r2SCAN+rVV10 predicts that Ba2MnScS5 [Cmc21] has a principal component of the electric field gradient at the manganese site of 8.48 ×10²¹ V/m², a Mn-site field-gradient asymmetry parameter of 0.40, a magnitude of the Mn quadrupole coupling constant of 67.7 MHz, a highest-frequency Mn NQR line of 19.7 MHz, a principal component of the electric field gradient at the scandium site of 2.12 ×10²¹ V/m² and a Sc-site field-gradient asymmetry parameter of 0.63.

r2SCAN+rVV10 predicts that OsOCl2 [Immm] has a principal component of the electric field gradient at the oxygen site of 2.98 ×10²¹ V/m², an O-site field-gradient asymmetry parameter of 0.06, a magnitude of the O quadrupole coupling constant of 1.85 MHz, a highest-frequency O NQR line of 0.554 MHz, a principal component of the electric field gradient at the chlorine site of -19.9 ×10²¹ V/m² and a Cl-site field-gradient asymmetry parameter of 0.51.

r2SCAN+U gives NdCrO3 [Pnma] a principal component of the electric field gradient at the chromium site of 0.29 ×10²¹ V/m², a Cr-site field-gradient asymmetry parameter of 0.65, a magnitude of the Cr quadrupole coupling constant of 1.07 MHz and a highest-frequency Cr NQR line of 0.570 MHz.

r2SCAN+rVV10 predicts that Tl6SeI4 [P4/mnc] has a principal component of the electric field gradient at the selenium site of 3.62 ×10²¹ V/m², a Se-site field-gradient asymmetry parameter of 0.00, a principal component of the electric field gradient at the iodine site of 4.39 ×10²¹ V/m², an I-site field-gradient asymmetry parameter of 0.72, a magnitude of the I quadrupole coupling constant of 73.0 MHz and a highest-frequency I NQR line of 20.2 MHz.

r2SCAN meta-GGA predicts that Sc2Pt4Al3 [Cmce] has a principal component of the electric field gradient at the scandium site of 1.43 ×10²¹ V/m², a Sc-site field-gradient asymmetry parameter of 0.88, a magnitude of the Sc quadrupole coupling constant of 7.61 MHz and a highest-frequency Sc NQR line of 1.49 MHz.

r2SCAN+rVV10 predicts that Re3Te4Br [P-1] has a principal component of the electric field gradient at the bromine site of 39.8 ×10²¹ V/m², a Br-site field-gradient asymmetry parameter of 0.02, a magnitude of the Br quadrupole coupling constant of 297 MHz and a highest-frequency Br NQR line of 149 MHz.

r2SCAN meta-GGA predicts that Sr(AsF6)F [P-1] has a principal component of the electric field gradient at the strontium site of 7.61 ×10²¹ V/m², a Sr-site field-gradient asymmetry parameter of 0.43, a magnitude of the Sr quadrupole coupling constant of 56.2 MHz, a highest-frequency Sr NQR line of 9.22 MHz, a principal component of the electric field gradient at the arsenic site of -3.64 ×10²¹ V/m² and an As-site field-gradient asymmetry parameter of 0.06.

r2SCAN+rVV10 predicts that RuS3Cl8 [P-1] has a principal component of the electric field gradient at the ruthenium site of -5.97 ×10²¹ V/m², a Ru-site field-gradient asymmetry parameter of 0.15, a magnitude of the Ru quadrupole coupling constant of 66.4 MHz and a highest-frequency Ru NQR line of 19.8 MHz.

r2SCAN meta-GGA gives Sr2Pd6SnP [R-3m] a principal component of the electric field gradient at the phosphorus site of 2.99 ×10²¹ V/m² and a P-site field-gradient asymmetry parameter of 0.00.

r2SCAN meta-GGA predicts that Pd4Cu3Ge2 [C2/m] has a principal component of the electric field gradient at the germanium site of 5.81 ×10²¹ V/m², a Ge-site field-gradient asymmetry parameter of 0.16, a magnitude of the Ge quadrupole coupling constant of 27.6 MHz and a highest-frequency Ge NQR line of 4.58 MHz.

r2SCAN+U gives LiAgPuCl6 [P-31c] a principal component of the electric field gradient at the chlorine site of 7.47 ×10²¹ V/m², a Cl-site field-gradient asymmetry parameter of 0.72, a magnitude of the Cl quadrupole coupling constant of 14.8 MHz and a highest-frequency Cl NQR line of 7.99 MHz.

r2SCAN meta-GGA gives Na4Au2AsP [Amm2] a principal component of the electric field gradient at the arsenic site of -8.62 ×10²¹ V/m², an As-site field-gradient asymmetry parameter of 0.13, a magnitude of the As quadrupole coupling constant of 64.8 MHz, a highest-frequency As NQR line of 32.5 MHz, a principal component of the electric field gradient at the phosphorus site of -3.36 ×10²¹ V/m² and a P-site field-gradient asymmetry parameter of 0.40.

r2SCAN meta-GGA predicts that Ag2ClF [Cmce] has a principal component of the electric field gradient at the chlorine site of 6.99 ×10²¹ V/m², a Cl-site field-gradient asymmetry parameter of 0.90, a magnitude of the Cl quadrupole coupling constant of 13.8 MHz, a highest-frequency Cl NQR line of 7.79 MHz, a principal component of the electric field gradient at the fluorine site of 4.96 ×10²¹ V/m² and a F-site field-gradient asymmetry parameter of 0.63.

r2SCAN meta-GGA gives Nb5Fe4Si4 [I4/m] a principal component of the electric field gradient at the iron site of -0.85 ×10²¹ V/m², a Fe-site field-gradient asymmetry parameter of 0.81, a principal component of the electric field gradient at the silicon site of -0.73 ×10²¹ V/m² and a Si-site field-gradient asymmetry parameter of 0.10.

r2SCAN meta-GGA gives LiCaPt2Si2 [P-3m1] a principal component of the electric field gradient at the lithium site of 0.04 ×10²¹ V/m², a principal component of the electric field gradient at the calcium site of -1.34 ×10²¹ V/m², a Ca-site field-gradient asymmetry parameter of 0.00, a magnitude of the Ca quadrupole coupling constant of 1.32 MHz, a highest-frequency Ca NQR line of 0.283 MHz and a principal component of the electric field gradient at the silicon site of 3.37 ×10²¹ V/m².

r2SCAN meta-GGA predicts that NaTiSe2 [R-3m] has a principal component of the electric field gradient at the sodium site of -0.33 ×10²¹ V/m², a Na-site field-gradient asymmetry parameter of 0.00, a magnitude of the Na quadrupole coupling constant of 0.830 MHz, a highest-frequency Na NQR line of 0.415 MHz, a principal component of the electric field gradient at the titanium site of -0.68 ×10²¹ V/m² and a Ti-site field-gradient asymmetry parameter of 0.00.

r2SCAN meta-GGA predicts that Ni2Pt6Au [C2/m] has a principal component of the electric field gradient at the nickel site of -0.53 ×10²¹ V/m², a magnitude of the Ni quadrupole coupling constant of 2.09 MHz and a highest-frequency Ni NQR line of 1.05 MHz.

r2SCAN meta-GGA predicts that MgRh2Bi [P4/mmm] has a principal component of the electric field gradient at the magnesium site of -1.71 ×10²¹ V/m², a Mg-site field-gradient asymmetry parameter of 0.00, a magnitude of the Mg quadrupole coupling constant of 8.25 MHz, a highest-frequency Mg NQR line of 2.47 MHz, a principal component of the electric field gradient at the rhodium site of -5.77 ×10²¹ V/m² and a Rh-site field-gradient asymmetry parameter of 0.45.

r2SCAN meta-GGA gives BiSnF5 [C2/c] a principal component of the electric field gradient at the bismuth site of -15.7 ×10²¹ V/m², a Bi-site field-gradient asymmetry parameter of 0.94, a magnitude of the Bi quadrupole coupling constant of 161 MHz, a highest-frequency Bi NQR line of 24.7 MHz, a principal component of the electric field gradient at the tin site of -17.8 ×10²¹ V/m² and a Sn-site field-gradient asymmetry parameter of 0.46.

r2SCAN+rVV10 predicts that C16H22O10Pb2 [P-1] has a principal component of the electric field gradient at the lead site of -26.3 ×10²¹ V/m² and a Pb-site field-gradient asymmetry parameter of 0.51.

r2SCAN+rVV10 predicts that KLiSnSe2 [C2/m] has a principal component of the electric field gradient at the potassium site of -2.24 ×10²¹ V/m², a K-site field-gradient asymmetry parameter of 0.29, a magnitude of the K quadrupole coupling constant of 3.26 MHz, a highest-frequency K NQR line of 1.65 MHz, a principal component of the electric field gradient at the lithium site of 0.048 ×10²¹ V/m² and a Li-site field-gradient asymmetry parameter of 0.61.

r2SCAN meta-GGA gives YIrO4 [P21/c] a principal component of the electric field gradient at the yttrium site of 8.01 ×10²¹ V/m² and an Y-site field-gradient asymmetry parameter of 0.82.

r2SCAN meta-GGA gives La5Fe2Bi [Fmmm] a principal component of the electric field gradient at the bismuth site of 6.52 ×10²¹ V/m², a Bi-site field-gradient asymmetry parameter of 0.80, a magnitude of the Bi quadrupole coupling constant of 66.5 MHz and a highest-frequency Bi NQR line of 10.5 MHz.

r2SCAN meta-GGA predicts that Nb4InC2P [P-6m2] has a principal component of the electric field gradient at the phosphorus site of -1.34 ×10²¹ V/m² and a P-site field-gradient asymmetry parameter of 0.00.

r2SCAN meta-GGA predicts that UNpGa [P-1] has a principal component of the electric field gradient at the gallium site of 2.39 ×10²¹ V/m², a Ga-site field-gradient asymmetry parameter of 0.23, a magnitude of the Ga quadrupole coupling constant of 9.87 MHz and a highest-frequency Ga NQR line of 4.98 MHz.

r2SCAN meta-GGA predicts that MgRu2Al2 [P4/mbm] has a principal component of the electric field gradient at the magnesium site of 0.69 ×10²¹ V/m², a Mg-site field-gradient asymmetry parameter of 0.00, a magnitude of the Mg quadrupole coupling constant of 3.34 MHz, a highest-frequency Mg NQR line of 1.00 MHz, a principal component of the electric field gradient at the ruthenium site of -6.92 ×10²¹ V/m² and a Ru-site field-gradient asymmetry parameter of 0.01.

r2SCAN meta-GGA predicts that Fr2GaF5 [P4/mmm] has a principal component of the electric field gradient at the francium site of 23.6 ×10²¹ V/m², a Fr-site field-gradient asymmetry parameter of 0.87, a principal component of the electric field gradient at the gallium site of 9.63 ×10²¹ V/m², a Ga-site field-gradient asymmetry parameter of 0.00, a magnitude of the Ga quadrupole coupling constant of 39.8 MHz and a highest-frequency Ga NQR line of 19.9 MHz.

r2SCAN meta-GGA predicts that LaY2Mg3Ir3 [Amm2] has a principal component of the electric field gradient at the lanthanum site of -1.43 ×10²¹ V/m², a magnitude of the La quadrupole coupling constant of 7.15 MHz, a highest-frequency La NQR line of 1.43 MHz, a principal component of the electric field gradient at the yttrium site of -2.53 ×10²¹ V/m² and an Y-site field-gradient asymmetry parameter of 0.94.

r2SCAN meta-GGA gives Na3Mn2USe6 [C2/m] a principal component of the electric field gradient at the manganese site of 0.46 ×10²¹ V/m², a Mn-site field-gradient asymmetry parameter of 0.14, a magnitude of the Mn quadrupole coupling constant of 3.65 MHz and a highest-frequency Mn NQR line of 1.09 MHz.

r2SCAN meta-GGA gives Mg2Rh4GaGe [P4/mmm] a principal component of the electric field gradient at the germanium site of 0.27 ×10²¹ V/m², a Ge-site field-gradient asymmetry parameter of 0.00, a magnitude of the Ge quadrupole coupling constant of 1.27 MHz and a highest-frequency Ge NQR line of 0.212 MHz.

r2SCAN meta-GGA gives Hf2Au6In [C2/m] a principal component of the electric field gradient at the hafnium site of -9.13 ×10²¹ V/m², a magnitude of the Hf quadrupole coupling constant of 744 MHz, a highest-frequency Hf NQR line of 151 MHz, a principal component of the electric field gradient at the indium site of 1.50 ×10²¹ V/m² and an In-site field-gradient asymmetry parameter of 0.70.

r2SCAN meta-GGA predicts that WNi2Rh6 [C2/m] has a principal component of the electric field gradient at the tungsten site of -3.88 ×10²¹ V/m², a W-site field-gradient asymmetry parameter of 0.22, a principal component of the electric field gradient at the nickel site of 0.40 ×10²¹ V/m², a Ni-site field-gradient asymmetry parameter of 0.86, a magnitude of the Ni quadrupole coupling constant of 1.57 MHz and a highest-frequency Ni NQR line of 0.874 MHz.